DFT results

At the HSE06 hybrid DFT level, hcp Au [P63/mmc] shows a lowest optical phonon frequency at Γ (imaginary shown as negative) of 47.26 1/cm.